Calculated properties

* Ba<sub>4</sub>AuI<sub>2</sub>Cl (P2/m): r2SCAN+rVV10 distance to the convex hull 50 meV per atom, cohesive energy 3.65 eV atom⁻¹, density of states at the Fermi level 0.73 per eV per atom, bare Sommerfeld coefficient 13.76 mJ/(mol K²), mass per unit volume 5.51 g/cc, ΔE<sub>f</sub> with SOC -1.535 eV atom⁻¹
* Be<sub>2</sub>SnGeAs<sub>4</sub> (I-4): DFT-r2SCAN vibrational contribution to the entropy at 50 K 20.8 J/(mol K), vibrational contribution to the entropy at 100 K 68.0 J/(mol K), vibrational contribution to the entropy at 200 K 154.4 J/(mol K), vibrational contribution to the entropy at 298 K 219.2 J/(mol K), vibrational contribution to the entropy at 600 K 347.2 J/(mol K), vibrational contribution to the entropy at 1000 K 447.2 J/(mol K)